Calculated properties

| compound | symmetry | functional | remark | result |
|---|---|---|---|---|
| LaCoZn₃ | Pm3̄m, #221 | DFT (r2SCAN) | - | D(E) averaged from about 0.2 eV below to about 0.2 eV above EF 0.636 states/eV per atom; degree of spin polarisation around EF -2.88 %; largest on-site spin moment 1.098 Bohr magnetons |
| SrMg₂Hg₆ | Immm, #71 | DFT (r2SCAN) | - | volume per atom 24.9 Å^3/atom |
| Cd₂HgBeS₄ | Pmm2, #25 | hybrid DFT (HSE06) | - | softest optical mode frequency at q = 0 (negative if unstable) 35.56 cm^-1 |
| FeGeOSe | Pca2₁, #29 | hybrid DFT (HSE06) | - | calculated Eg^dir 2.33 eV |
| BaSb | P6̄2m, #189 | HSE06 with spin–orbit coupling | - | undoped thermopower at room temperature with ∇T along a 379 μV/K; undoped thermopower at 600 K with ∇T along a 282 μV/K; undoped thermopower at 900 K with ∇T along a 246 μV/K; intrinsic c-axis thermopower at room temperature -699 μV/K; intrinsic c-axis thermopower at 600 K -452 μV/K; intrinsic c-axis thermopower at 900 K -378 μV/K |
| Sr2Sb | I4/mmm | r2SCAN with spin–orbit coupling | The undoped crystal's own electrons and holes change the coefficient by 10 μV/K or more up to 10²⁰ per cm³ at 300 K, up to 10²¹ at 600 K and up to 10²¹ at 900 K, and the second set's often at heavier doping and lower temperature too. Those values, of which some even have their sign reversed, hang on the overlap, and on giving electrons and holes the same relaxation time. r2SCAN can close a real gap | undoped thermopower at room temperature with ∇T along a 3 μV/K; undoped thermopower at 600 K with ∇T along a -2 μV/K; undoped thermopower at 900 K with ∇T along a -11 μV/K; intrinsic c-axis thermopower at 900 K -31 μV/K |
| CaNi₄Si₂ | I4/mcm, #140 | DFT (r2SCAN) | - | interband imaginary permittivity ε″ at 3 eV 9.0; interband imaginary permittivity ε″ at 5 eV 7.9 |
| TiV2Co | Immm | DFT (r2SCAN) | - | plasma frequency ωp 4.64 eV; vF,rms 3.48 ×10⁵ m/s; product of electrical resistivity ρ and carrier mean free path λ 8.95 ×10⁻¹⁶ Ω m²; min. plasma freq. 3.99 eV; highest plasma frequency ωp in any direction 5.01 eV; ρλ product along the best axis 7.71 ×10⁻¹⁶ Ω m² |
| SnP₂O₆F₂ | P3̄, #147 | r2SCAN+rVV10 | - | mean Sn on-site force constant 477 N/m; mean P on-site force constant 1082 N/m; mean O on-site force constant 389 N/m; mean F on-site force constant 258 N/m |
| TaNb₆Bi | Pm3̄, #200 | DFT (r2SCAN) | - | total DOS at the Fermi energy calculated with SOC 0.50 per eV per atom |
| CaMg₂Ag₃ | P4/mmm, #123 | DFT (r2SCAN) | - | electronic density of states at the Fermi level N(EF) 0.38 per eV per atom |
| Ru₇Co | R3̄m, #166 | AM05 | - | D(E) averaged from about 0.2 eV below to about 0.2 eV above EF 1.432 states/eV per atom; degree of spin polarisation around EF -10.53 %; largest on-site spin moment 1.284 Bohr magnetons |